Li₄CuBr₅ in R3m (under uniaxial strain of +1% in the [11-20] direction) was studied in AM05, where its mean electron effective mass equals 0.36 electron masses.
Within r2SCAN+rVV10, C₂₂H₂₄O₈ in P-1 is found to have a mean electron effective mass of 5.60 electron masses.
Within r2SCAN+rVV10, LiPbVO4 in P21/m is found to have a mean electron effective mass of 2.00 electron masses.
Cs3Na3PbBr8 in R-3m was studied in r2SCAN+rVV10, where its mean electron effective mass equals 0.79 electron masses.